Calculated properties

[HSE06 with spin-orbit coupling] Pb6S5 in C2/m: narrowing of HSE06's band gap by spin-orbit coupling = 0.00 eV